Calculated properties

Hg3CaF8 (Pm-3m) by PET-MAD-S 1.6 (machine-learned potential) → unit cell volume (12 atoms) 168.7 Å³, volume per atom 14.06 Å³
Sr (Im-3m) by DFT-r2SCAN → unit-cell volume (2 atoms) 111.1 Å³, volume per atom 55.55 Å³
cubic cadmium selenide (F-43m) by DFT-PBEsol → cell volume (8 atoms) 224.0 Å³, volume per atom 28.00 Å³
SnRh2Y (P4/mmm) by DFT-r2SCAN → unit cell volume 72.36 Å³, number of formula units Z 1
Mg3B2N4 (P2/c) by DFT-r2SCAN → cell volume V (18 atoms) 259.0 Å³
Zn5CuPd2Mg2 (P4/mbm) by DFT-r2SCAN → volume of the conventional unit cell 311.8 Å³, number of atoms in the cell 20
Hf3Zr5C2N2 (C2) by DFT-PBEsol → unit cell volume 388.2 Å³, number of formula units Z 2, volume per atom 16.18 Å³
PdPtAs4 (P21/c) by DFT-r2SCAN → unit-cell volume (Z = 2) 217.9 Å³
Co3Cu (P-6m2) by MACE-MPA-0 (machine-learned potential) → volume of the unit cell (Z = 1) 44.77 Å³, volume per atom 11.19 Å³
Ti3VSe3Te5 (P3m1) by rev-vdW-DF2 → unit cell volume 297.5 Å³, number of atoms in the cell 12
BeHgMgSe3 (Imm2) by DFT-r2SCAN → conventional cell volume 287.2 Å³, number of formula units Z 2
HfMgN2 (R-3m) by r2SCAN+rVV10 → cell volume (hexagonal axes) 133.7 Å³, number of atoms in the cell 12, volume per atom 11.14 Å³
PtSr2P (Amm2) by SCAN → volume of the conventional unit cell (8 atoms) 209.1 Å³
CoCd2O4 (P2_1/c) by r2SCAN+U → cell volume V (14 atoms) 157.2 Å³, volume per atom 11.23 Å³
TiBi2O5 (Pnma) by DFT-r2SCAN → unit cell volume (Z = 4) 489.0 Å³, volume per atom 15.28 Å³
Al3YC3 (P-31m) by DFT-r2SCAN → cell volume (14 atoms) 186.3 Å³
Rb3CuO2 (P21/c) by DFT-PBEsol → volume of the unit cell 556.5 Å³, number of formula units Z 4
Ca3BSbO3 (P6_3/mmc) by DFT (LDA) → cell volume (Z = 2) 278.0 Å³, volume per atom 17.38 Å³
MgCoAs (Pnma) by DFT-r2SCAN → unit cell volume (12 atoms) 173.2 Å³
InZn2Ca (Pmma) by DFT-r2SCAN → cell volume 166.9 Å³, number of atoms in the cell 8, volume per atom 20.86 Å³
InAl3Y2N6 (C2/m) by PET-OMat-S (machine-learned potential) → conventional cell volume 270.0 Å³, number of atoms in the cell 24
Ag2Ti (P6/mmm) by rSCAN → cell volume (3 atoms) 50.78 Å³
tin dioxide (P6_222) by RPBE → conventional cell volume 213.7 Å³, number of formula units Z 3
Y2GeAs (Cmcm) by DFT-r2SCAN → volume of the conventional unit cell (Z = 4) 382.0 Å³
β-NaFeO2-type lithium thioindate by r2SCAN+rVV10 → volume of the unit cell (16 atoms) 360.5 Å³, volume per atom 22.53 Å³
AgAl (C2/m) by PET-MAD-S 1.6 (machine-learned potential) → cell volume (Z = 4) 131.4 Å³
BGaP2 (R3m) by DFT-r2SCAN → cell volume (hexagonal axes, 12 atoms) 189.8 Å³
CdPb3S4 (Pmn2_1) by DFT-PBEsol → cell volume V 390.7 Å³, number of formula units Z 2, volume per atom 24.42 Å³
GeSi5 (P3m1) by DFT-r2SCAN → volume of the conventional unit cell (Z = 1) 123.2 Å³
Cd3HgTl4Cl4 (I-42m) by DFT-HSE06 → volume of the conventional unit cell 756.8 Å³, number of formula units Z 2
GaZn2Sr (R-3m) by PET-OMAD-S (machine-learned potential) → unit cell volume (hexagonal axes, Z = 3) 263.6 Å³, volume per atom 21.97 Å³
Pd5PtFe6 (P4/mmm) by DFT-PBE → unit cell volume (Z = 1) 166.2 Å³, volume per atom 13.85 Å³